Computed values

Sr3Cu2Al7 (R-3m)
functional: r2SCAN
d_NN(Cu–Al): 2.54 Å
minimum Al–Al interatomic distance: 2.84 Å
d_NN(Sr–Cu): 3.30 Å
d_NN(Sr–Al): 3.36 Å

MgZnSi (Pnma)
functional: r2SCAN
d_NN(Zn–Si): 2.49 Å
d_NN(Mg–Si): 2.69 Å

CaIn6Sn (P4/mmm)
functional: r2SCAN
d_NN(In–Sn): 3.27 Å
minimum In–In interatomic distance: 3.31 Å
d_NN(Ca–In): 3.35 Å

Y3Mg3RhAl2 (P-62m)
functional: r2SCAN
d_NN(Mg–Rh): 2.78 Å
d_NN(Mg–Al): 2.89 Å
d_NN(Y–Rh): 2.97 Å

La3Mo2O10 (P1)
functional: r2SCAN+U
d_NN(Mo–O): 1.78 Å
d_NN(La–O): 2.31 Å

Ti6RhBi2 (P-62m)
functional: r2SCAN
d_NN(Ti–Rh): 2.52 Å
d_NN(Ti–Bi): 2.90 Å

Cs2KGaSb2 (Ibam)
functional: r2SCAN+rVV10
d_NN(Ga–Sb): 2.76 Å
d_NN(K–Sb): 3.45 Å
d_NN(Cs–Sb): 3.70 Å

Au5Sb (P-62m)
functional: r2SCAN
minimum Au–Au interatomic distance: 2.91 Å
d_NN(Au–Sb): 2.97 Å

dicesium disulfide (Cs2S2) (P41212)
functional: r2SCAN+rVV10
minimum S–S interatomic distance: 2.11 Å
d_NN(Cs–S): 3.45 Å

Pt2AuZn8 (Immm)
functional: r2SCAN
d_NN(Pt–Zn): 2.59 Å
d_NN(Au–Zn): 2.67 Å

MnAl12 (Im-3)
functional: r2SCAN
d_NN(Mn–Al): 2.66 Å

ZrP5 (P21/m)
functional: r2SCAN
minimum P–P interatomic distance: 2.18 Å
d_NN(Zr–P): 2.71 Å